With r2SCAN, we obtain for ErMo3 (No. 225) a unit cell volume of 277.3 Å³ and a number of atoms in the cell of 16.

Calculations on ZrNb2Mo3N6 (P3m1) with PBEsol yield a unit cell volume of 124.9 Å³ and a number of formula units Z of 1.

With SOGGA, we obtain for AgNiZn2 (P4/mmm) a unit cell volume of 52.71 Å³, a number of atoms in the cell of 4 and a volume per atom of 13.18 Å³.

Calculations on rhombohedral perovskite lanthanum aluminium oxide with PET-OMat-S (machine-learned potential) yield a unit cell volume (hexagonal axes, Z = 6) of 334.2 Å³.

With r2SCAN, we obtain for La3Ag5Al6 (Pmmn) a unit cell volume (Z = 2) of 593.9 Å³.

With r2SCAN, we obtain for In2RuO6 (No. 150) a unit cell volume of 326.7 Å³ and a number of formula units Z of 3.

With PET-OMat-S+D3(BJ) (machine-learned potential), we obtain for CsZnP (P-6m2) a unit cell volume (3 atoms) of 83.64 Å³.

With PBEsol, we obtain for DyNbB4 (No. 191) a unit cell volume of 61.08 Å³, a number of atoms in the cell of 6 and a volume per atom of 10.18 Å³.